Calculated properties

r2SCAN gives Be8PtTi3 (space group #160) a Drude plasma energy ħΩ_p of 1.53 eV, an rms band velocity at the Fermi level of 1.76 ×10⁵ m/s, an electrical resistivity times electron MFP of 39.3 ×10⁻¹⁶ Ω m², a smallest principal plasma frequency of 1.03 eV, a plasma frequency along the direction where it is highest of 1.72 eV and a ρλ along the most favorable axis of 30.9 ×10⁻¹⁶ Ω m².
r2SCAN gives SrSeF (space group #71) a Drude plasma energy ħΩ_p of 0.83 eV, an rms band velocity at the Fermi level of 2.80 ×10⁵ m/s, an electrical resistivity times electron MFP of 249 ×10⁻¹⁶ Ω m², a smallest principal plasma frequency of 0.06 eV, a plasma frequency along the direction where it is highest of 1.37 eV and a ρλ along the most favorable axis of 101 ×10⁻¹⁶ Ω m².